Computed values

Formula & Method & Remark & Refractive index (633 nm) \\
\hline
indium gallium zinc oxide glass (Ga/(In+Ga+Zn) = 0.2, Zn/(In+Ga+Zn) = 0.12) & r2SCAN with HSE06's shift & a learned potential made the glass & 2.103 \\
indium gallium tin oxide glass (Ga/(In+Ga+Sn) = 0.36, Sn/(In+Ga+Sn) = 0.16) & r2SCAN with HSE06's shift & a learned potential made the glass & 2.037 \\